Computed values

r²SCAN gives MoDyO4F [No. 14] a molar heat capacity at constant volume at 50 K of 26.6 J/(mol K), a molar heat capacity at constant volume at 100 K of 65.1 J/(mol K), a molar heat capacity at constant volume at 200 K of 110.6 J/(mol K), a molar heat capacity at constant volume at 298 K of 133.7 J/(mol K), a molar heat capacity at constant volume at 600 K of 160.3 J/(mol K) and a molar heat capacity at constant volume at 1000 K of 168.7 J/(mol K).

PBEsol+DMFT predicts that Co4TiZrSc2 [No. 123] (under biaxial strain of +3.6% in the (100) plane) has an electronic specific heat coefficient C_el/T of 37.976 mJ/(mol K²).

r2SCAN+U predicts that ZrTiMoO6 [Pc] has a lattice vibrational entropy at 50 K of 7.2 J/(mol K), a lattice vibrational entropy at 100 K of 32.4 J/(mol K), a lattice vibrational entropy at 200 K of 99.0 J/(mol K), a lattice vibrational entropy at 298 K of 160.2 J/(mol K), a lattice vibrational entropy at 600 K of 294.3 J/(mol K) and a lattice vibrational entropy at 1000 K of 404.1 J/(mol K).

r²SCAN predicts that AgSmSi [No. 189] has a distance to the convex hull of 0.0 meV atom⁻¹, a total density of states (TDOS) at E_F of 0.13 per eV per atom, a bare electronic specific heat coefficient γ of 0.90 mJ/(mol K²) and a D_calc of 7.58 g/cc.

PBEsol+DMFT predicts that PdIn7Au4 [No. 215] has an electronic specific heat coefficient C_el/T of 13.02 mJ/(mol K²).

r²SCAN gives Cu6PtPd2 [No. 12] a distance to the convex hull of 15 meV atom⁻¹, an E_coh of 4.26 eV atom⁻¹, a total density of states (TDOS) at E_F of 0.29 per eV per atom, a bare electronic specific heat coefficient γ of 6.12 mJ/(mol K²), a D_calc of 11.41 g/cc and a SOC-corrected formation energy of -0.115 eV atom⁻¹.

r2SCAN+rVV10 predicts that InKBr3 [No. 147] has a lattice vibrational entropy at 50 K of 54.0 J/(mol K), a lattice vibrational entropy at 100 K of 115.5 J/(mol K), a lattice vibrational entropy at 200 K of 193.0 J/(mol K), a lattice vibrational entropy at 298 K of 241.0 J/(mol K), a lattice vibrational entropy at 600 K of 327.0 J/(mol K) and a lattice vibrational entropy at 1000 K of 390.5 J/(mol K).

r²SCAN predicts that ZnIrTaO6 [P42nm] has a lattice vibrational entropy at 50 K of 11.7 J/(mol K), a lattice vibrational entropy at 100 K of 44.1 J/(mol K), a lattice vibrational entropy at 200 K of 114.3 J/(mol K), a lattice vibrational entropy at 298 K of 175.5 J/(mol K), a lattice vibrational entropy at 600 K of 309.6 J/(mol K) and a lattice vibrational entropy at 1000 K of 418.5 J/(mol K).

r²SCAN gives Mn5C2 [No. 15] a lattice vibrational entropy at 50 K of 6.3 J/(mol K), a lattice vibrational entropy at 100 K of 34.3 J/(mol K), a lattice vibrational entropy at 200 K of 100.1 J/(mol K), a lattice vibrational entropy at 298 K of 154.7 J/(mol K), a lattice vibrational entropy at 600 K of 264.6 J/(mol K) and a lattice vibrational entropy at 1000 K of 351.4 J/(mol K).

r2SCAN+rVV10 gives CrCuFrTe3 [No. 11] a distance to the convex hull of 9 meV atom⁻¹, a total density of states (TDOS) at E_F of 0.26 per eV per atom, a bare electronic specific heat coefficient γ of 3.60 mJ/(mol K²), a D_calc of 6.36 g/cc and a SOC-corrected formation energy of -0.576 eV atom⁻¹.

GGA-PBEsol predicts that ZnMg3O4 [No. 215] has an α_V/3 (300 K) of 4.875 ppm/°C, a Grüneisen constant γ at 300 K of 0.715, a C_p at 300 K of 150.00 J/(mol K) and an entropy at 298.15 K of 134.64 J/(mol K).

PBEsol+DMFT gives Hf2PdPt3Au2 [C222] an electronic specific heat coefficient C_el/T of 5.256 mJ/(mol K²).

r²SCAN gives PdRhNiZr [No. 47] a distance to the convex hull of 27 meV atom⁻¹, an E_coh of 5.63 eV atom⁻¹, a total density of states (TDOS) at E_F of 0.65 per eV per atom, a bare electronic specific heat coefficient γ of 6.12 mJ/(mol K²) and a D_calc of 10.12 g/cc.

r²SCAN predicts that Ti4Pd2In5 [P2/m] has a distance to the convex hull of 29 meV atom⁻¹, an E_coh of 3.91 eV atom⁻¹, a total density of states (TDOS) at E_F of 0.33 per eV per atom, a bare electronic specific heat coefficient γ of 8.5 mJ/(mol K²) and a D_calc of 7.76 g/cc.

r2SCAN+rVV10 predicts that Bi2Ca6AsP [No. 14] has a lattice vibrational entropy at 50 K of 64 J/(mol K), a lattice vibrational entropy at 100 K of 158 J/(mol K), a lattice vibrational entropy at 200 K of 298 J/(mol K), a lattice vibrational entropy at 298 K of 390 J/(mol K), a lattice vibrational entropy at 600 K of 560 J/(mol K) and a lattice vibrational entropy at 1000 K of 686 J/(mol K).

r²SCAN gives Zn2Sr3Ge2 [No. 12] a distance to the convex hull of 86 meV atom⁻¹, an E_coh of 2.80 eV atom⁻¹, a total density of states (TDOS) at E_F of 0.46 per eV per atom, a bare electronic specific heat coefficient γ of 7.56 mJ/(mol K²) and a D_calc of 4.69 g/cc.

r2SCAN+rVV10 predicts that SnInAgTe4 [No. 82] has a molar heat capacity at constant volume at 50 K of 93.8 J/(mol K), a molar heat capacity at constant volume at 100 K of 141.4 J/(mol K), a molar heat capacity at constant volume at 200 K of 165.2 J/(mol K), a molar heat capacity at constant volume at 298 K of 170.1 J/(mol K), a molar heat capacity at constant volume at 600 K of 173.6 J/(mol K) and a molar heat capacity at constant volume at 1000 K of 174.3 J/(mol K).

r2SCAN+U gives RhGaMnO6 [No. 102] a distance to the convex hull of 53 meV atom⁻¹, a total density of states (TDOS) at E_F of 0.02 per eV per atom, a bare electronic specific heat coefficient γ of 0.54 mJ/(mol K²) and a D_calc of 6.03 g/cc.

r²SCAN gives Ba3SSe2 [No. 164] a softest optical mode frequency at q = 0 (negative if unstable) of 60.90 cm⁻¹, an α_V/3 (300 K) of 13.17 ppm/°C, an α_⊥c(300 K) of 13.26 ppm/°C, a linear thermal expansion coefficient parallel to the c axis at 300 K of 13.00 ppm/°C, a Grüneisen constant γ at 300 K of 1.420 and a C_p at 300 K of 148.44 J/(mol K).

PBEsol+DMFT gives Co2N [P-31m] an electronic specific heat coefficient C_el/T of 14.628 mJ/(mol K²).

r²SCAN gives MoGa2O6 [No. 136] a molar heat capacity at constant volume at 50 K of 19.8 J/(mol K), a molar heat capacity at constant volume at 100 K of 60.3 J/(mol K), a molar heat capacity at constant volume at 200 K of 129.6 J/(mol K), a molar heat capacity at constant volume at 298 K of 167.4 J/(mol K), a molar heat capacity at constant volume at 600 K of 206.1 J/(mol K) and a molar heat capacity at constant volume at 1000 K of 217.8 J/(mol K).

r²SCAN predicts that Sn2Au3Sr [No. 12] has a distance to the convex hull of 36 meV atom⁻¹, an E_coh of 3.57 eV atom⁻¹, a total density of states (TDOS) at E_F of 0.30 per eV per atom, a bare electronic specific heat coefficient γ of 4.20 mJ/(mol K²), a D_calc of 10.95 g/cc and a SOC-corrected formation energy of -0.474 eV atom⁻¹.

r²SCAN gives BiAlTeO6 [P-31c] a lattice vibrational entropy at 50 K of 13.5 J/(mol K), a lattice vibrational entropy at 100 K of 42.3 J/(mol K), a lattice vibrational entropy at 200 K of 105.3 J/(mol K), a lattice vibrational entropy at 298 K of 162.9 J/(mol K), a lattice vibrational entropy at 600 K of 293.4 J/(mol K) and a lattice vibrational entropy at 1000 K of 402.3 J/(mol K).

r2SCAN+U+rVV10 predicts that Rb3Mo2Br9 [P63/mmc] has a molar heat capacity at constant volume at 50 K of 197 J/(mol K), a molar heat capacity at constant volume at 100 K of 283 J/(mol K), a molar heat capacity at constant volume at 200 K of 328 J/(mol K), a molar heat capacity at constant volume at 298 K of 339 J/(mol K), a molar heat capacity at constant volume at 600 K of 347 J/(mol K) and a molar heat capacity at constant volume at 1000 K of 349 J/(mol K).